1. Li5Cu2O7(O2)3 (P1): PBE cell volume (Z = 2) 436.4 Å³
2. C1 Si7 (Pm): r2SCAN cell volume 138.6 Å³, number of atoms in the cell 8
3. Ag1 As2 Ca2 Hg1 (P-6m2): MACE-MPA-0 (machine-learned potential) cell volume 143.8 Å³, number of formula units Z 1
4. As3 B4 Bi5 In4 (Pmm2): PET-MAD-S 1.6 (machine-learned potential) (remark: doubtful: it relaxed to a cell whose proportions differ from the given one's by over 8%) cell volume 412.0 Å³, number of atoms in the cell 16
5. Cl1 Na2 O8 P1 (P3): MACE-MPA-0 (machine-learned potential) cell volume (12 atoms) 299.1 Å³
6. Hf3 Nb2 O10 (I4/mmm): r2SCAN cell volume (Z = 2) 314.5 Å³
7. Cl3 Cs2 I3 Pb2 (Pmm2): PET-OMAD-S+D3(BJ) (machine-learned potential) cell volume 401.6 Å³, number of formula units Z 1
8. Al1 Sb1 Te1 Zn1 (Pmn2<sub>1</sub>): HSE06+D3 cell volume 222.7 Å³, number of atoms in the cell 8
9. Be1 Cd2 Se3 (P3m1): r2SCAN cell volume 297.7 Å³, number of formula units Z 2, volume per atom 24.81 Å³
10. Pd1 Pt3 Te4 (C2/m): HSE06 cell volume (Z = 2) 344.5 Å³
11. Al2 Ga1 In1 N4 (Amm2): r2SCAN cell volume 189.8 Å³, number of formula units Z 2
12. M-YTaO<sub>4</sub> (C2/c): PBEsol cell volume 290.2 Å³, number of atoms in the cell 24
13. Ge3 Sn5 (P-43m): PBE cell volume 252.3 Å³, number of atoms in the cell 8, volume per atom 31.53 Å³
14. Ca1 Cr1 O3 (P-1): r2SCAN+U cell volume 116.2 Å³, number of formula units Z 2
15. Sr3MgGeP4 (P21/c): r2SCAN cell volume 928.1 Å³, number of formula units Z 4, volume per atom 25.78 Å³
16. Y2Ga4AlBN8 (Amm2): r2SCAN cell volume (32 atoms) 371.3 Å³
17. B2 Ba1 Ga2 O7 (R32): PBEsol cell volume (hexagonal axes, Z = 3) 560.0 Å³
18. MoPt2-type VPt<sub>2</sub> (Immm): PBEsol cell volume (6 atoms) 85.04 Å³, volume per atom 14.17 Å³
19. Ta1 Te6 Zr2 (P-3m1): HSE06+D3(BJ) cell volume 236.2 Å³, number of formula units Z 1
20. BiAuTe2 (R-3m): r2SCAN cell volume (hexagonal axes) 472.0 Å³, number of formula units Z 3, volume per atom 39.33 Å³
21. Mg1 Ni2 O4 (Cm): r2SCAN+U cell volume (28 atoms) 276.4 Å³, volume per atom 9.870 Å³
22. Ag5 Pt2 (I4/mmm): PBEsol cell volume 225.0 Å³, number of formula units Z 2, volume per atom 16.07 Å³
23. Nb2 Sn1 (Fmmm): r2SCAN cell volume (Z = 4) 229.7 Å³
24. MgHg3Te4 (P3m1): PET-OMat-S (machine-learned potential) cell volume 290.7 Å³, number of atoms in the cell 8, volume per atom 36.33 Å³